{"compound": "ZnNi4Ti3", "space_group": "#166", "method": "r²SCAN", "cell volume V (hexagonal axes, Z = 3) [Å³]": 309.8}
{"compound": "ZnSrNF", "space_group": "#129", "method": "PBE+D4", "cell volume V (8 atoms) [Å³]": 115.5}
{"compound": "NiPt2Pd3Fe2", "space_group": "#38", "method": "MACE-MPA-0 (machine-learned potential)", "cell volume V (Z = 2) [Å³]": 227.8}
{"compound": "Cd2Pb2SnS5", "space_group": "#8", "method": "r²SCAN", "cell volume V (20 atoms) [Å³]": 479.0}